{"compound": "ZnHfO₃", "space_group": "R3̄, No. 148", "method": "r2SCAN meta-GGA", "remark": "doubtful", "hole mass (harmonic mean over directions) [m_e]": 1.583}
{"compound": "Al4Si2O8(OH)F3", "space_group": "Pc", "method": "r2SCAN meta-GGA", "calculated band gap [eV]": 6.71}
{"compound": "C₈H₁₀F₃N₃O₃", "space_group": "P1̄, No. 2", "method": "r2SCAN+rVV10", "distance to the next valence band [eV]": 0.19}
{"compound": "I4̄2d ZnSnAs₂(110)/I4̄2d CuGaTe₂(110) junction", "method": "r2SCAN+rVV10 with HSE06 band edges", "remark": "not checked against measurements", "valence offset (film less substrate) [eV]": -0.09, "conduction offset (film less substrate) [eV]": -0.65}
{"compound": "NH4CdCl3-type RbSnI₃", "method": "r2SCAN+rVV10 and r2SCAN", "electron Frohlich coupling": 3.72, "electron polaron binding [meV]": 53, "hole Frohlich coupling": 3.69, "hole polaron binding [meV]": 53, "hole polaron mass [m_e]": 1.6}
{"compound": "ErHSe", "space_group": "P6̄m2, No. 187", "method": "r2SCAN meta-GGA", "energy of formation [eV per atom]": -1.66}
{"compound": "Ba3VO5", "space_group": "I4/mcm", "method": "r2SCAN+U", "hole mass (along c) [m_e]": 29}
{"compound": "Ba₃Dy₄O₉", "space_group": "R32, No. 155", "method": "r2SCAN meta-GGA", "strongest Raman line [cm-1]": 319, "mean electronic permittivity": 3.93}
{"compound": "Sc3ZrO", "space_group": "Pm-3m", "method": "GGA-PBEsol", "remark": "without LO-TO splitting", "top optical phonon [cm⁻¹]": 356}
{"compound": "AgGa₅S₈", "space_group": "P4̄2m, No. 111", "method": "phonons at Γ and the response to a field (r2SCAN)", "static permittivity, as AMSET was given it": 8.8, "polar phonon's effective energy [meV]": 34}
{"compound": "La2SnO4", "space_group": "P212121", "method": "r2SCAN+rVV10", "energy of formation [eV per atom]": -3.02}
{"compound": "NaAsF₆", "space_group": "Fm3̄m, No. 225", "system": "valence-band holes", "method": "HSE06 + spin-orbit coupling", "remark": "The holes are so heavy that they may hop rather than move in bands, which the calculation assumes", "Seebeck coefficient at 300 K (doping 1e+18 per cm³) [μV/K]": 849, "Seebeck coefficient at 300 K (doping 1e+19 per cm³) [μV/K]": 651, "Seebeck coefficient at 300 K (doping 1e+20 per cm³) [μV/K]": 452, "Seebeck coefficient at 300 K (doping 1e+21 per cm³) [μV/K]": 254}
{"compound": "Na₂Ba₃PaS₆", "space_group": "C2/m, No. 12", "method": "r2SCAN+rVV10", "magnetisation [T]": 0.035}
{"compound": "YIr₂GeSi", "space_group": "P4/nmm, No. 129", "method": "r2SCAN meta-GGA", "absorption of a small sphere in water (400 to 700 nm) [μm²/μm³]": 17, "absorption of a small sphere in water (700 to 1350 nm) [μm²/μm³]": 5.7}
{"compound": "MgAg₆In", "space_group": "Amm2, No. 38", "method": "r2SCAN meta-GGA", "states at the Fermi level per eV per atom of its element (Ag 4d)": 0.041, "states at the Fermi level per eV per atom of its element (In 5s)": 0.12, "states at the Fermi level per eV per atom of its element (In 5p)": 0.48}
{"compound": "BaPd₂SnSb", "space_group": "P4/nmm, No. 129", "method": "r2SCAN meta-GGA", "density of states within about 0.4 eV of the Fermi level [states/eV per atom]": 0.505}
{"compound": "Ag2SnSe2Te", "space_group": "Cm", "system": "As substituting for Te, 1 in 6", "method": "optB88-vdW", "remark": "doubtful: it includes the strain energy of another functional's geometry", "substitution energy [eV]": 0.54}
{"compound": "Sr₃LaMn₄O₁₀", "space_group": "Pm, No. 6", "method": "r2SCAN+U", "elastic constant (C46) [GPa]": -0.1}
{"compound": "C₁₂H₂₈N₆NiO₆", "space_group": "P1̄, No. 2", "method": "r2SCAN+rVV10", "elastic constant (C24) [GPa]": -0.3, "elastic constant (C25) [GPa]": 0.0, "elastic constant (C26) [GPa]": 0.9, "elastic constant (C34) [GPa]": -4.9, "elastic constant (C35) [GPa]": -2.5, "elastic constant (C36) [GPa]": -0.3}
{"compound": "SrMg₃Cl₈", "space_group": "R3̄m, No. 166", "method": "r2SCAN+rVV10", "calculated band gap [eV]": 5.76}
{"compound": "Sc3Pd4Al4", "space_group": "Immm", "method": "r2SCAN meta-GGA", "resistivity times mean free path along worst axis [×10⁻¹⁶ Ω m²]": 20.6}
{"compound": "La2YRh", "space_group": "Cmcm", "method": "r2SCAN meta-GGA", "field gradient Vzz (La) [×10²¹ V/m²]": 9.55, "field gradient's asymmetry (La)": 0.11, "quadrupole coupling size (La) [MHz]": 47.6, "highest NQR line (La) [MHz]": 10.2, "field gradient Vzz (Y) [×10²¹ V/m²]": 6.64, "field gradient's asymmetry (Y)": 0.89}
{"compound": "Al₇P₆Sb", "space_group": "R3m, No. 160", "method": "DFT-LDA", "density of states within about 0.4 eV of the Fermi level [states/eV per atom]": 0.050}
{"compound": "Pnma PtSi(100) on R-3m Ba3Nb2O8(0001)", "method": "r2SCAN+rVV10", "remark": "this method failed a lab check: work of separation", "work of separation [J/m²]": 1.27}
{"compound": "Ti₄CoNi", "space_group": "P4/mmm, No. 123", "method": "r2SCAN meta-GGA", "remark": "metallic, and in good metals electrons carry most of the heat", "bulk over shear modulus": 2.04, "longitudinal sound speed [km/s]": 6.38, "transverse sound speed [km/s]": 3.48, "mean sound speed [km/s]": 3.88, "Debye temperature [K]": 474, "minimum lattice thermal conductivity [W/(m K)]": 1.3}
{"compound": "LaCrWO₆", "space_group": "P3̄1c, No. 163", "method": "r2SCAN+U", "shear modulus [GPa]": 54.9, "Young's modulus [GPa]": 147, "Poisson ratio": 0.34, "density [g/cm³]": 6.55, "hydrostatic bulk modulus [GPa]": 144, "universal anisotropy index": 0.89}
{"compound": "ordered Sr₀.₅Ca₀.₅Si₂", "space_group": "I4̄m2, No. 119", "method": "r2SCAN meta-GGA", "states at the Fermi level [per eV per atom]": 0.26}
{"compound": "Ac₅Ir₂O₁₂", "space_group": "C2/m, No. 12", "method": "r2SCAN meta-GGA", "net moment [μB per atom]": 0.00}
{"compound": "MgScCrS₄", "space_group": "Imma, No. 74", "method": "r2SCAN meta-GGA", "hole mass (along b) [m_e]": 0.59, "hole mass (along a) [m_e]": 3.9, "hole mass (along c) [m_e]": 4.0}
{"compound": "AlSe", "space_group": "P6₃/mmc, No. 194", "method": "full matrix elements in PBEsol, on HSE06's bands", "hole mobility from full matrix elements [cm²/(V s)]": 56}
{"compound": "ordered Mg₀.₅Hg₀.₅GeP₂", "space_group": "I4̄, No. 82", "method": "HSE06 hybrid DFT", "mean electron mass [electron masses]": 0.14}
{"compound": "Y₃Pd₂Si₃", "space_group": "Cmcm, No. 63", "method": "HSE06 + spin-orbit coupling", "undoped conductivity over relaxation time (300 K) [×10¹⁸ per Ω m s]": 150, "undoped conductivity over relaxation time (600 K) [×10¹⁸ per Ω m s]": 150, "undoped conductivity over relaxation time (900 K) [×10¹⁸ per Ω m s]": 150}